Calculated properties

* La6ZnBi2 in P-62m: r2SCAN+rVV10 E above hull 18 meV atom⁻¹, cohesion energy 4.25 eV per atom, D(E<sub>F</sub>) 0.57 per eV per atom, Sommerfeld parameter γ from the bare DOS at E<sub>F</sub> 12.06 mJ/(mol K²), crystal density 7.24 g/cm³, ΔH<sub>f</sub> (incl. SOC) -0.669 eV per atom
* CoAl<sub>5</sub> in P-3m1, (10-10) surface, 7.3 Å thin film: PBEsol+DMFT linear specific heat coefficient γ 14.676 mJ/(mol K²)
* Ba<sub>2</sub>ZnSb<sub>2</sub> in Cmc2<sub>1</sub>: r2SCAN+rVV10 constant-volume heat capacity at 50 K 71.0 J/(mol K), constant-volume heat capacity at 100 K 106.0 J/(mol K), constant-volume heat capacity at 200 K 119.5 J/(mol K), constant-volume heat capacity at 298 K 122.5 J/(mol K), constant-volume heat capacity at 600 K 124.0 J/(mol K), constant-volume heat capacity at 1000 K 124.5 J/(mol K)
* HfTiBiAs in P-6m2: r²SCAN E above hull 42 meV atom⁻¹, cohesion energy 4.75 eV per atom, D(E<sub>F</sub>) 0.33 per eV per atom, Sommerfeld parameter γ from the bare DOS at E<sub>F</sub> 3.12 mJ/(mol K²), crystal density 10 g/cm³, ΔH<sub>f</sub> (incl. SOC) -0.693 eV per atom
* V<sub>3</sub>Te<sub>2</sub>Se<sub>4</sub> in Cm: PBEsol+DMFT linear specific heat coefficient γ 24.840 mJ/(mol K²)
* Co<sub>7</sub>Sn in Fm-3m, uniaxial strain ∥ [110]: +2.4%: PBEsol+DMFT linear specific heat coefficient γ 86.24 mJ/(mol K²)
* Pt<sub>2</sub>Ni<sub>5</sub> in C2/m: PBEsol+DMFT linear specific heat coefficient γ 73.92 mJ/(mol K²)
* SrPt2In2 in I4/mmm: r²SCAN E above hull 11 meV atom⁻¹, cohesion energy 4.39 eV per atom, D(E<sub>F</sub>) 0.50 per eV per atom, Sommerfeld parameter γ from the bare DOS at E<sub>F</sub> 5.90 mJ/(mol K²), crystal density 10.16 g/cm³, ΔH<sub>f</sub> (incl. SOC) -0.777 eV per atom
* La2WO6 in Pmn21: r²SCAN constant-volume heat capacity at 50 K 37.8 J/(mol K), constant-volume heat capacity at 100 K 85.5 J/(mol K), constant-volume heat capacity at 200 K 145.8 J/(mol K), constant-volume heat capacity at 298 K 177.3 J/(mol K), constant-volume heat capacity at 600 K 209.7 J/(mol K), constant-volume heat capacity at 1000 K 218.7 J/(mol K)
* PuSeS in P2<sub>1</sub>/c: r²SCAN E above hull 4 meV atom⁻¹, cohesion energy 4.67 eV per atom, D(E<sub>F</sub>) 0.64 per eV per atom, Sommerfeld parameter γ from the bare DOS at E<sub>F</sub> 4.50 mJ/(mol K²), crystal density 8.74 g/cm³, ΔH<sub>f</sub> (incl. SOC) -1.730 eV per atom
* Ti<sub>5</sub>Co<sub>4</sub>Rh in P4/mmm: r²SCAN E above hull 1 meV atom⁻¹, cohesion energy 5.27 eV per atom, D(E<sub>F</sub>) 0.58 per eV per atom, Sommerfeld parameter γ from the bare DOS at E<sub>F</sub> 13.7 mJ/(mol K²), crystal density 7.04 g/cm³
* Sc<sub>2</sub>Mg<sub>2</sub>Pd<sub>3</sub> in R-3m: r²SCAN E above hull 18 meV atom⁻¹, cohesion energy 4.13 eV per atom, D(E<sub>F</sub>) 0.57 per eV per atom, Sommerfeld parameter γ from the bare DOS at E<sub>F</sub> 9.38 mJ/(mol K²), crystal density 5.80 g/cm³